DFT results

* DyPt2In (space group P63/mmc): DFT (r2SCAN) (remark: metallic, and in good metals electrons carry most of the heat) ratio of bulk modulus to shear modulus 3.37, longitudinal wave speed cL 3.72 km/s, transverse wave speed cT 1.72 km/s, Debye velocity 1.93 km/s, ΘD 212 K, κL,min 0.54 W/(m·K)
* MgSnO2 (space group I4mm, #107): HSE06+D3 (remark: without LO-TO splitting) maximum zone-center phonon frequency (no LO-TO splitting) 592 cm-1
* ZnAl2ZrN4 (space group Pm, #6): QSGW calculated min. direct gap 4.504 eV
* VRhIrZn (space group F-43m, #216): DFT (r2SCAN) Zn 3d electron count per atom (filled states) 10, occupied Zn 3d band centre relative to EF -7.60 eV
* Ni2HfSb (space group P6_3/mmc, #194): DFT (r2SCAN) G 69 GPa, elastic modulus (E) 182 GPa
* RbZr2(PO4)3 (rubidium zirconium phosphate) (space group R-3c, #167): DFT (r2SCAN) static dielectric constant 9.6
* amorphous Si81Sr19 oxynitride with 56% N: DFT (r2SCAN) (remark: a learned potential made the glass) εs 8.593
* YZrPb (space group P4/nmm, #129): DFT (r2SCAN) Y 4d electron count per atom (filled states) 1.9, occupied Y 4d band centre relative to EF -1.81 eV, Zr 4d electron count per atom (filled states) 3.1, occupied Zr 4d band centre relative to EF -1.28 eV, Pb 6s electron count per atom (filled states) 1.4, occupied Pb 6s band centre relative to EF -9.05 eV